Task: estimate the HSE06 + spin-orbit coupling result for electrons in Ba3MgSb2O9 in P63/mmc.
Answer: maximum power factor divided by relaxation time at 300 K 2.6 ×10¹⁰ W/(m K² s), maximum power factor divided by relaxation time at 600 K 7.4 ×10¹⁰ W/(m K² s) and maximum power factor divided by relaxation time at 900 K 12 ×10¹⁰ W/(m K² s)

Task: estimate the r2SCAN + spin-orbit coupling result for hole transport in In2S4Te in No. 87.
Answer: maximum power factor divided by relaxation time at 300 K 23 ×10¹⁰ W/(m K² s), maximum power factor divided by relaxation time at 600 K 28 ×10¹⁰ W/(m K² s) and maximum power factor divided by relaxation time at 900 K 25 ×10¹⁰ W/(m K² s)

Task: estimate the HSE06 + spin-orbit coupling result for hole transport in AuBr in No. 138.
Answer: maximum power factor divided by relaxation time at 300 K 26 ×10¹⁰ W/(m K² s), maximum power factor divided by relaxation time at 600 K 54 ×10¹⁰ W/(m K² s) and maximum power factor divided by relaxation time at 900 K 79 ×10¹⁰ W/(m K² s)

Q: What does HSE06 + spin-orbit coupling give for hole transport in CaIn2 in No. 194?
A: The maximum power factor divided by relaxation time at 300 K is 0.76 ×10¹⁰ W/(m K² s), the maximum power factor divided by relaxation time at 600 K is 2.0 ×10¹⁰ W/(m K² s) and the maximum power factor divided by relaxation time at 900 K is 2.9 ×10¹⁰ W/(m K² s).

Q: What does r2SCAN + spin-orbit coupling give for holes in Bi2S3 in C2/m (remark: The undoped crystal's own electrons and holes change the coefficient by 10 μV/K or more up to 10¹⁹ per cm³ at 600 K and up to 10²⁰ at 900 K, and the second set's often at heavier doping and lower temperature too. Those values, of which some even have their sign reversed, hang on the gap, and on giving electrons and holes the same relaxation time. r2SCAN usually makes a gap too narrow. HSE06 gives these bands a gap of 0.62 eV)?
A: The maximum power factor divided by relaxation time at 300 K is 6.0 ×10¹⁰ W/(m K² s) and the maximum power factor divided by relaxation time at 600 K is 15 ×10¹⁰ W/(m K² s).

Q: What does HSE06 + spin-orbit coupling give for hole transport in ordered Sr0.75Ca0.25O in No. 65?
A: The maximum power factor divided by relaxation time at 300 K is 39 ×10¹⁰ W/(m K² s), the maximum power factor divided by relaxation time at 600 K is 94 ×10¹⁰ W/(m K² s) and the maximum power factor divided by relaxation time at 900 K is 120 ×10¹⁰ W/(m K² s).

Task: estimate the r2SCAN + spin-orbit coupling result for electrons in LaBiOSe2 in P4/nmm (remark: The undoped crystal's own electrons and holes change the coefficient by 10 μV/K or more up to 10¹⁹ per cm³ at 600 K and up to 10¹⁹ at 900 K, and the second set's often at heavier doping and lower temperature too. Those values hang on the gap, and on giving electrons and holes the same relaxation time. r2SCAN usually makes a gap too narrow. HSE06 gives these bands a gap of 0.44 eV).
Answer: maximum power factor divided by relaxation time at 300 K 13 ×10¹⁰ W/(m K² s), maximum power factor divided by relaxation time at 600 K 25 ×10¹⁰ W/(m K² s) and maximum power factor divided by relaxation time at 900 K 38 ×10¹⁰ W/(m K² s)

Q: What does r2SCAN + spin-orbit coupling give for electrons in the conduction band of F5SbSr in No. 57?
A: The peak relaxation-time-normalized power factor at 300 K with S at least 100 μV K⁻¹ in absolute value is 8.3 ×10¹⁰ W/(m K² s).

Q: What does HSE06 + spin-orbit coupling give for electrons in the conduction band of B4Bi2CaO10 in No. 2?
A: The maximum power factor divided by relaxation time at 300 K is 5.0 ×10¹⁰ W/(m K² s), the maximum power factor divided by relaxation time at 600 K is 5.3 ×10¹⁰ W/(m K² s) and the maximum power factor divided by relaxation time at 900 K is 4.7 ×10¹⁰ W/(m K² s).

Task: estimate the r2SCAN + spin-orbit coupling result for electrons in the conduction band of B6Mg4O13 in No. 217.
Answer: maximum power factor divided by relaxation time at 300 K 3.2 ×10¹⁰ W/(m K² s), maximum power factor divided by relaxation time at 600 K 8.6 ×10¹⁰ W/(m K² s) and maximum power factor divided by relaxation time at 900 K 15 ×10¹⁰ W/(m K² s)

Q: What does r2SCAN + spin-orbit coupling give for hole transport in Ag4O4STe in No. 198 (remark: The undoped crystal's own electrons and holes change the coefficient by 10 μV/K or more up to 10¹⁸ per cm³ at 900 K, and the second set's often at heavier doping and lower temperature too. Those values hang on the gap, and on giving electrons and holes the same relaxation time. r2SCAN usually makes a gap too narrow. HSE06 gives these bands a gap of 1.73 eV; The holes are so heavy that they may hop rather than move in bands, which the calculation assumes)?
A: The maximum power factor divided by relaxation time at 600 K is 9.0 ×10¹⁰ W/(m K² s) and the maximum power factor divided by relaxation time at 900 K is 9.9 ×10¹⁰ W/(m K² s).

Task: estimate the HSE06 + spin-orbit coupling result for electrons in the conduction band of β-BHO2.
Answer: maximum power factor divided by relaxation time at 300 K 4.0 ×10¹⁰ W/(m K² s) and maximum power factor divided by relaxation time at 900 K 27 ×10¹⁰ W/(m K² s)

Q: What does HSE06 + spin-orbit coupling give for electrons in SrZrV2O8 in P-3m1?
A: The maximum power factor divided by relaxation time at 300 K is 10 ×10¹⁰ W/(m K² s), the maximum power factor divided by relaxation time at 600 K is 25 ×10¹⁰ W/(m K² s) and the maximum power factor divided by relaxation time at 900 K is 36 ×10¹⁰ W/(m K² s).

Q: What does HSE06 + spin-orbit coupling give for hole transport in Ga2Te3 in No. 9?
A: The peak relaxation-time-normalized power factor at 300 K with S at least 100 μV K⁻¹ in absolute value is 3.4 ×10¹⁰ W/(m K² s) and the peak relaxation-time-normalized power factor at 600 K with S at least 100 μV K⁻¹ in absolute value is 13 ×10¹⁰ W/(m K² s).

Q: What does r2SCAN + spin-orbit coupling give for electrons in the conduction band of CuDyGe in No. 186 (remark: The undoped crystal's own electrons and holes change the coefficient by 10 μV/K or more up to 10²¹ per cm³ at 300 K, up to 10²¹ at 600 K and up to 10²¹ at 900 K, and the second set's often at heavier doping and lower temperature too. Those values hang on the overlap, and on giving electrons and holes the same relaxation time. r2SCAN can close a real gap. In the DFT code and without spin-orbit coupling, HSE06 gives these bands no gap)?
A: The maximum power factor divided by relaxation time at 300 K is 3.8 ×10¹⁰ W/(m K² s), the maximum power factor divided by relaxation time at 600 K is 12 ×10¹⁰ W/(m K² s) and the maximum power factor divided by relaxation time at 900 K is 20 ×10¹⁰ W/(m K² s).

Task: estimate the HSE06 + spin-orbit coupling result for electrons in the conduction band of As2STe2 in No. 166.
Answer: peak relaxation-time-normalized power factor at 300 K with S at least 100 μV K⁻¹ in absolute value 2.8 ×10¹⁰ W/(m K² s)